| Formula | Symmetry | System | Functional | Result |
|---|---|---|---|---|
| B-type Gd2O3 | - | temperature: 300 K | DFT (r2SCAN) | median free path (heat carriers) 18 nm; median speed (heat carriers) 2.7 km/s; median lifetime (heat carriers) 6.5 ps |
| BaAl2P2 | P21/c | at 300 K | DFT (r2SCAN) | median free path (heat carriers) 91 nm; median speed (heat carriers) 2.7 km/s; median lifetime (heat carriers) 25 ps |
| CdZnO2 | P-4m2 | at 300 K | DFT (r2SCAN) | median free path (heat carriers) 42 nm; median speed (heat carriers) 2.3 km/s; median lifetime (heat carriers) 18 ps |
| Ca3Y2Si3O12 | Ia-3d | temperature: 600 K | DFT (r2SCAN) | median free path (heat carriers) 7.1 nm; median speed (heat carriers) 3.4 km/s; median lifetime (heat carriers) 1.9 ps |
| La2NiSnO6 | P21/c | at 600 K | r²SCAN+U | median free path (heat carriers) 25 nm; median speed (heat carriers) 2.9 km/s; median lifetime (heat carriers) 7.3 ps |
| MgPtO3 | R3c | temperature: 300 K | DFT (r2SCAN) | median free path (heat carriers) 130 nm; median speed (heat carriers) 3.3 km/s; median lifetime (heat carriers) 39 ps |
| γ-MoC | P-6m2 | temperature: 300 K | DFT (r2SCAN) | median free path (heat carriers) 300 nm; median speed (heat carriers) 4.9 km/s; median lifetime (heat carriers) 56 ps |
| MgP4 | P2_1/c | temperature: 600 K | DFT (r2SCAN) | median free path (heat carriers) 22 nm; median speed (heat carriers) 3.4 km/s; median lifetime (heat carriers) 5.7 ps |
| Ca2ZnMoO6 | P21/c | at 600 K | DFT (r2SCAN) | median free path (heat carriers) 6.5 nm; median speed (heat carriers) 3.2 km/s; median lifetime (heat carriers) 1.7 ps |
| Ag4SiO4 | P4_2/n | temperature: 300 K | DFT (r2SCAN) | median free path (heat carriers) 3.0 nm; median speed (heat carriers) 1.4 km/s |
| CuFeAlO4 | P2_1 | temperature: 600 K | r²SCAN+U | median free path (heat carriers) 30 nm; median speed (heat carriers) 4.1 km/s; median lifetime (heat carriers) 5.4 ps |
| NiSi3P4 | I-42m | at 300 K | DFT (r2SCAN) | median free path (heat carriers) 230 nm; median speed (heat carriers) 4.0 km/s; median lifetime (heat carriers) 54 ps |
| Sr2CrN3 | P-1 | temperature: 300 K | DFT (r2SCAN) | median free path (heat carriers) 39 nm; median speed (heat carriers) 3.0 km/s; median lifetime (heat carriers) 10 ps |
| KAuS | Cmcm | at 300 K | r²SCAN+rVV10 | median free path (heat carriers) 8.7 nm; median speed (heat carriers) 1.5 km/s; median lifetime (heat carriers) 5.7 ps |